Within r2SCAN, BaRu2Ga5 in Immm is found to have a cell volume V (Z = 2) of 335.6 Å³. Within vdW-DF2, Ba2TiSnO6 in Fm-3m is found to have a conventional cell volume of 591.8 Å³, a number of atoms in the cell of 40 and a volume per atom of 14.79 Å³. Within PBEsol, Ba4Zn2In in R-3m is found to have a unit cell volume (hexagonal axes, Z = 3) of 792.3 Å³. Within PBE, FePt in Pm-3m (remark: not the ground state) is found to have a unit cell volume of 28.53 Å³ and a number of formula units Z of 1. Within r2SCAN+rVV10, K4Sr28Sn11Bi28 in P23 is found to have a cell volume (Z = 1) of 2734 Å³ and a volume per atom of 38.51 Å³. Within PET-OMAD-S (machine-learned potential), RbTlIn2Cl4 in P2/m is found to have a unit cell volume (Z = 1) of 256.9 Å³. Within PBE, Ni3Cu3Al2 in R-3m is found to have a unit cell volume (hexagonal axes, 24 atoms) of 287.0 Å³. Within r2SCAN, Au3Ag2CuIn2 in Cm is found to have a cell volume (16 atoms) of 291.9 Å³. Sc6CoSb2 in P-62m was studied in PBE, where its conventional cell volume (9 atoms) equals 197.2 Å³ and its volume per atom equals 21.91 Å³. Within LDA, CoNiGe4 in R-3m is found to have a unit cell volume (hexagonal axes) of 259.7 Å³ and a number of atoms in the cell of 18. rock-salt YAs in Fm-3m was studied in MS2, where its unit-cell volume (Z = 4) equals 195.3 Å³ and its volume per atom equals 24.41 Å³. Within r2SCAN, Mn3Co7Ni2Ge4 in R-3m is found to have a cell volume (hexagonal axes, Z = 3) of 558.7 Å³ and a volume per atom of 11.64 Å³. SnCu in R-3m was studied in GAM (remark: doubtful: it relaxed to a cell whose proportions differ from the given one's by over 8%), where its cell volume V (hexagonal axes) equals 114.5 Å³, its number of formula units Z equals 3 and its volume per atom equals 19.08 Å³. GaAl3O6 in Cm was studied in HSE06, where its unit cell volume equals 192.0 Å³, its number of formula units Z equals 2 and its volume per atom equals 9.600 Å³. Within BEEF-vdW, V2Pd in Cmcm is found to have a cell volume of 169.0 Å³ and a number of atoms in the cell of 12. PbAcTaO6 in P-31c was studied in r2SCAN, where its unit-cell volume (18 atoms) equals 280.4 Å³. Within SevenNet-l3i5 (machine-learned potential), ScTi2Mn3 in P4/mmm is found to have a volume of the unit cell of 85.95 Å³ and a number of formula units Z of 1. La5NiAu2 in Pbam was studied in r2SCAN, where its unit-cell volume (16 atoms) equals 470.6 Å³. Mg4SnAs2Se3 in I-4m2 was studied in r2SCAN, where its volume of the unit cell (20 atoms) equals 535.8 Å³ and its volume per atom equals 26.79 Å³. Within Stillinger-Weber (force field), ZnHg3Se4 in Amm2 is found to have a volume of the conventional unit cell of 427.4 Å³, a number of atoms in the cell of 16 and a volume per atom of 26.71 Å³. Within PBE, Sr2PbNbO6 in P4mm is found to have a volume of the unit cell of 160.5 Å³ and a number of formula units Z of 1. Within r2SCAN, CaCuSi2 in P6_3/mmc is found to have a unit cell volume of 146.5 Å³ and a number of formula units Z of 2. MgTi4Ag2Zn in R-3m was studied in r2SCAN+D3(BJ), where its volume of the unit cell (hexagonal axes) equals 405.5 Å³ and its number of formula units Z equals 3. C17H17FO2 in P-1 was studied in r2SCAN+rVV10, where its unit cell volume equals 640.8 Å³ and its number of formula units Z equals 2.